Simulation summary

Calculations on Co2Pt2Ni (Imm2) (under biaxial strain of -1.5% in the (001) plane) with PBEsol+DMFT yield a Sommerfeld coefficient γ of 78.25 mJ/(mol K²).
With PBEsol+DMFT, we obtain for HfTiTa4 (F-43m) a Sommerfeld coefficient γ of 36.090 mJ/(mol K²).
Calculations on LiBO2 (I-42d) with r²SCAN yield a vib. entropy (50 K) of 0.4 J/(mol K), a vib. entropy (100 K) of 3.6 J/(mol K), a vib. entropy (200 K) of 17.6 J/(mol K), a vib. entropy (298 K) of 34.8 J/(mol K), a vib. entropy (600 K) of 82.8 J/(mol K) and a vib. entropy (1000 K) of 128.0 J/(mol K). As measured, LiBO2 (P21/c) has a standard entropy of 51.71 J/(mol K) (298.15 K).
Calculations on Nb3SiC (Cmcm) with r²SCAN yield a heat capacity C_v at 50 K of 13.5 J/(mol K), a heat capacity C_v at 100 K of 47.0 J/(mol K), a heat capacity C_v at 200 K of 85.5 J/(mol K), a heat capacity C_v at 298 K of 102.5 J/(mol K), a heat capacity C_v at 600 K of 118.0 J/(mol K) and a heat capacity C_v at 1000 K of 122.0 J/(mol K).